{"compound": "N6OP4", "space_group": "Pnnm, #58", "system": "oxygen self-interstitial", "method": "r2SCAN with HSE06 band edges", "0–0 transition energy for electron capture starting from charge state 0 [eV]": 3.69, "classical activation energy for non-radiative electron capture by a centre of charge 0 [eV]": 0.00}
{"compound": "KLi4NbO5", "space_group": "P-1, #2", "system": "fluorine-for-oxygen substitution, site 2i at 0.47 0.16 0.78", "method": "r2SCAN with HSE06 band edges", "remark": "further charges may be stable", "zero-phonon line (ZPL) for hole capture at q = 0 [eV]": 4.32, "Franck–Condon relaxation energy on hole trapping by the 0 charge state [eV]": 1.07, "avg. phonon energy (h⁺ capture at q = 0) [meV]": 81, "Huang–Rhys factor (lower bound) for hole capture in the 0 charge state": 13.2, "classical activation barrier to radiationless hole capture at a centre of charge 0 [eV]": 2.47, "emission maximum assuming radiative hole capture by a center of charge 0 [eV]": 3.25}
{"compound": "MoO6TeZn", "space_group": "P21212, #18", "system": "tellurium-on-molybdenum antisite", "method": "r2SCAN+rVV10 with HSE06 band edges", "zero-phonon line (ZPL) for hole capture at q = -2 [eV]": 2.40, "Franck–Condon relaxation energy on hole trapping by the -2 charge state [eV]": 0.61, "avg. phonon energy (h⁺ capture at q = -2) [meV]": 43, "Huang–Rhys factor (lower bound) for hole capture in the -2 charge state": 14.2, "classical activation barrier to radiationless hole capture at a centre of charge -2 [eV]": 1.32, "emission maximum assuming radiative hole capture by a center of charge -2 [eV]": 1.79}
{"compound": "MgSSeZn", "space_group": "R3m, #160", "system": "selenium vacancy", "method": "r2SCAN with HSE06 band edges", "0–0 transition energy for electron capture starting from charge state +1 [eV]": 1.64, "reorganization energy for electron capture by the q = +1 defect [eV]": 1.21, "mean energy of the phonons coupled to electron capture by a center of charge +1 [meV]": 13, "lower bound on the Huang–Rhys factor S for electron capture in charge state +1": 93.5, "classical activation energy for non-radiative electron capture by a centre of charge +1 [eV]": 0.04}
{"compound": "ordered Ga0.5Al0.5N", "space_group": "P3m1, #156", "system": "carbon-for-nitrogen substitution, site 1b at 1/3 2/3 0.87", "method": "r2SCAN with HSE06 band edges", "0–0 transition energy for electron capture starting from charge state 0 [eV]": 2.79, "reorganization energy for electron capture by the q = 0 defect [eV]": 0.52, "mean energy of the phonons coupled to electron capture by a center of charge 0 [meV]": 68, "lower bound on the Huang–Rhys factor S for electron capture in charge state 0": 7.7, "PL peak position for radiative electron capture by the 0 charge state [eV]": 2.27}
{"compound": "AsP5", "space_group": "Cm, #8", "system": "sulfur-for-phosphorus substitution, site 2a at 0.26 0 0.14", "method": "r2SCAN+rVV10 with HSE06 band edges", "zero-phonon line (ZPL) for hole capture at q = -1 [eV]": 0.54, "classical activation barrier to radiationless hole capture at a centre of charge -1 [eV]": 0.01}
{"compound": "sulvanite Cu3S4V", "space_group": "P-43m, #215", "system": "iron-for-copper substitution", "method": "r2SCAN with HSE06 band edges", "0–0 transition energy for electron capture starting from charge state +1 [eV]": 1.77, "reorganization energy for electron capture by the q = +1 defect [eV]": 0.03, "PL peak position for radiative electron capture by the +1 charge state [eV]": 1.74, "spectral width of the emission at room temperature (e⁻ capture, initial q = +1) [eV]": 0.09}
{"compound": "double perovskite O6Sr2WZn", "space_group": "P21/c, #14", "system": "fluorine-for-oxygen substitution, site 4e at 0.31 0.24 0.03", "method": "r2SCAN with HSE06 band edges", "remark": "further charges may be stable; The perfect crystal gains by a distortion that a defect or a carrier set off in another calculation, so it is probably unstable at 0 K, and these numbers are for the undistorted form", "zero-phonon line (ZPL) for hole capture at q = 0 [eV]": 3.60, "Franck–Condon relaxation energy on hole trapping by the 0 charge state [eV]": 1.00, "avg. phonon energy (h⁺ capture at q = 0) [meV]": 75, "Huang–Rhys factor (lower bound) for hole capture in the 0 charge state": 13.4, "classical activation barrier to radiationless hole capture at a centre of charge 0 [eV]": 1.68, "emission maximum assuming radiative hole capture by a center of charge 0 [eV]": 2.59}
{"compound": "ferroelectric LiNbO3", "space_group": "R3c, #161", "system": "iron-for-niobium substitution", "method": "r2SCAN with HSE06 band edges", "remark": "further charges may be stable", "0–0 transition energy for electron capture starting from charge state 0 [eV]": 2.70, "reorganization energy for electron capture by the q = 0 defect [eV]": 1.09, "mean energy of the phonons coupled to electron capture by a center of charge 0 [meV]": 75, "lower bound on the Huang–Rhys factor S for electron capture in charge state 0": 14.5, "PL peak position for radiative electron capture by the 0 charge state [eV]": 1.61}
{"compound": "GeS2", "space_group": "P42/nmc, #137", "system": "sulfur-on-germanium antisite", "method": "r2SCAN+rVV10 with HSE06 band edges", "zero-phonon line (ZPL) for hole capture at q = -1 [eV]": 1.30, "Franck–Condon relaxation energy on hole trapping by the -1 charge state [eV]": 0.46, "avg. phonon energy (h⁺ capture at q = -1) [meV]": 23, "Huang–Rhys factor (lower bound) for hole capture in the -1 charge state": 20.0, "classical activation barrier to radiationless hole capture at a centre of charge -1 [eV]": 0.38, "emission maximum assuming radiative hole capture by a center of charge -1 [eV]": 0.84}
{"compound": "Ca2Ta2O7", "space_group": "C2/m", "system": "interstitial O", "method": "r2SCAN with HSE06 band edges", "0–0 transition energy for electron capture starting from charge state 0 [eV]": 3.16, "classical activation energy for non-radiative electron capture by a centre of charge 0 [eV]": 0.00}
{"compound": "β-Ga2O3", "space_group": "C2/m, #12", "system": "sulfur-for-oxygen substitution, site 4i at 0.16 0 0.61", "method": "r2SCAN with HSE06 band edges", "remark": "further charges may be stable", "0–0 transition energy for electron capture starting from charge state +2 [eV]": 2.48, "reorganization energy for electron capture by the q = +2 defect [eV]": 2.39, "mean energy of the phonons coupled to electron capture by a center of charge +2 [meV]": 34, "lower bound on the Huang–Rhys factor S for electron capture in charge state +2": 69.8, "classical activation energy for non-radiative electron capture by a centre of charge +2 [eV]": 0.00}
{"compound": "SeTe2Zn3", "space_group": "Cc, #9", "system": "fluorine-for-selenium substitution", "method": "r2SCAN+rVV10 with HSE06 band edges", "0–0 transition energy for electron capture starting from charge state 0 [eV]": 1.26, "mean energy of the phonons coupled to electron capture by a center of charge 0 [meV]": 11, "classical activation energy for non-radiative electron capture by a centre of charge 0 [eV]": 0.00}
{"compound": "BeMgP4Sn2", "space_group": "I-4, #82", "system": "iron-for-tin substitution, site 2b at 0 0 0.5", "method": "r2SCAN with HSE06 band edges", "0–0 transition energy for electron capture starting from charge state 0 [eV]": 1.24, "reorganization energy for electron capture by the q = 0 defect [eV]": 0.18, "mean energy of the phonons coupled to electron capture by a center of charge 0 [meV]": 37, "lower bound on the Huang–Rhys factor S for electron capture in charge state 0": 5.0, "classical activation energy for non-radiative electron capture by a centre of charge 0 [eV]": 1.53, "PL peak position for radiative electron capture by the 0 charge state [eV]": 1.06}
{"compound": "BF2KO", "space_group": "P21/c, #14", "system": "beryllium-for-boron substitution, site 4e at 0.08 0.15 0.18", "method": "r2SCAN with HSE06 band edges", "0–0 transition energy for electron capture starting from charge state 0 [eV]": 5.87, "reorganization energy for electron capture by the q = 0 defect [eV]": 2.16, "mean energy of the phonons coupled to electron capture by a center of charge 0 [meV]": 88, "lower bound on the Huang–Rhys factor S for electron capture in charge state 0": 24.7, "classical activation energy for non-radiative electron capture by a centre of charge 0 [eV]": 1.59, "PL peak position for radiative electron capture by the 0 charge state [eV]": 3.71}
{"compound": "Pd3Rb2Se4", "space_group": "Fddd, #70", "system": "fluorine-for-selenium substitution", "method": "r2SCAN+rVV10 with HSE06 band edges", "0–0 transition energy for electron capture starting from charge state +1 [eV]": 0.92, "reorganization energy for electron capture by the q = +1 defect [eV]": 0.28, "mean energy of the phonons coupled to electron capture by a center of charge +1 [meV]": 12, "lower bound on the Huang–Rhys factor S for electron capture in charge state +1": 22.8, "classical activation energy for non-radiative electron capture by a centre of charge +1 [eV]": 0.38, "PL peak position for radiative electron capture by the +1 charge state [eV]": 0.65}